{"formula": "SrRb₂P₂O₆", "sg": "C2/m", "xc": "r²SCAN", "volume of the unit cell [Å³]": 368.9, "number of atoms in the cell": 22}
{"formula": "GaMgN", "sg": "P4/nmm", "xc": "GGA-PBEsol", "volume of the unit cell (Z = 2) [Å³]": 74.92}
{"formula": "RhInO₃ perovskite", "xc": "r²SCAN", "volume of the unit cell (Z = 4) [Å³]": 220.8}
{"formula": "SrAgGa3", "sg": "Fmm2", "xc": "MACE-MPA-0 (machine-learned potential)", "volume of the unit cell (Z = 4) [Å³]": 442.5, "volume per atom [Å³]": 22.12}
{"formula": "CoO(OH)·H₂O", "sg": "P1", "xc": "r2SCAN+rVV10", "volume of the unit cell [Å³]": 48.16, "number of formula units Z": 1}
{"formula": "CaF2", "sg": "Pnnm", "xc": "r2SCAN+D4", "volume of the unit cell (Z = 2) [Å³]": 94.47}
{"formula": "Ru₁₂RhPd", "sg": "P2/m", "xc": "GGA-PBEsol", "volume of the unit cell (Z = 1) [Å³]": 188.4}
{"formula": "InNi₂Zr₂", "sg": "P4/mbm", "xc": "MACE-MPA-0 (machine-learned potential)", "volume of the unit cell [Å³]": 174.8, "number of formula units Z": 2}